Calculated properties

| crystal | space group | case | method | remark | result |
|---|---|---|---|---|---|
| In2Te2S | Imm2 | - | r²SCAN and r²SCAN+rVV10 | signs depend on the cell's orientation | Pockels tensor component r51 11.7 pm/V; Pockels tensor component r13 5.80 pm/V; Pockels tensor component r23 -3.39 pm/V; Pockels tensor component r42 -3.15 pm/V; Pockels tensor component r33 2.37 pm/V |
| LiTl2AgSe2 | Ibam, orthorhombic | - | r²SCAN+rVV10 | - | volume 24.3 Å³ per atom |
| Ca2MnS3 | C2/m | at 2 GPa | PBEsol+DMFT | - | largest long-lived d-shell local moment in the paramagnetic state 4.779 μ_B; largest equal-time local magnetic moment of any d shell 4.801 μ_B |
| Fr2NaRuF6 | Fm-3m, cubic | - | r2SCAN meta-GGA | - | density of states effective mass for electrons 8.1 mₑ; effective density of states in the conduction band at 300 K 5.8e+20 cm⁻³; energy offset of the next same-spin conduction band 1.53 eV; spin splitting between the conduction band edges 1.33 eV; m_h* 27 mₑ; hole DOS mass m_dh 22 mₑ |